- Bi3SbTh5 (No. 193): PBEsol, quasi-harmonic to first order, at constant pressure, with the electrons' part, if any isobaric heat capacity Cp at 300 K (PBEsol) 229.5 J/(mol K)
- BF4Li (No. 88): a learned potential, harmonic, on a structure that the potential relaxed and DFT didn't upper edge divided by lower edge of the lowest-frequency gap in the phonon spectrum computed with a machine-learning force field (1 without a gap) 1.09, zero-point energy from a machine-learned potential 85.9 meV atom⁻¹, MLIP vibrational entropy S_vib at 298 K 114.0 J/(mol K)
- Cd2TeS (Cm): DFT (PBEsol) mean Gruneisen parameter ⟨γ⟩ (300 K) 0.385, molar heat capacity at constant pressure and 300 K 95.52 J/(mol K), S(298.15 K) 170.60 J/(mol K)
- delafossite CuGaO2 (R-3m): DFT (PBEsol) average linear thermal expansion coefficient at 300 K 6.660 10⁻⁶/K, mean Gruneisen parameter ⟨γ⟩ (300 K) 1.068, molar heat capacity at constant pressure and 300 K 78.20 J/(mol K), S(298.15 K) 83.52 J/(mol K); vs measured: standard entropy = 83.3 J/(mol K) (298 K)
- MnO8V2Zr (No. 119): PBEsol, harmonic ratio of upper to lower edge frequency of the lowest phonon band gap (PBEsol, 1 if no gap) 1.01, E_ZPE from PBEsol phonons 69.6 meV atom⁻¹, vibrational entropy at 298 K (PBEsol) 244 J/(mol K)
- TeO3 (R-3c): r²SCAN, harmonic, at constant volume molar heat capacity at constant volume at 298 K (harmonic, r²SCAN) 70.8 J/(mol K)
- rock-salt HfN (Fm-3m), at 12 GPa: DFT (PBEsol) average linear thermal expansion coefficient at 300 K 4.889 10⁻⁶/K, mean Gruneisen parameter ⟨γ⟩ (300 K) 1.723, molar heat capacity at constant pressure and 300 K 38.80 J/(mol K), S(298.15 K) 41.58 J/(mol K); vs measured: HfN (Fm-3m) at ambient pressure: heat capacity = 40.4 J/(mol K), standard entropy = 45.66 J/(mol K) (298 K); HfN (fcc, Fm-3m) at ambient pressure: linear thermal expansion coefficient = 6.9 10⁻⁶/K
- CaAl2O4 (P-1): a learned potential, harmonic, at constant volume, on a structure that the potential relaxed and DFT didn't harmonic phonon heat capacity at 298 K calculated with a machine-learned potential 118.3 J/(mol K); vs measured: CaAl2O4 (P21/c): heat capacity = 120.8 J/(mol K) (298.15 K)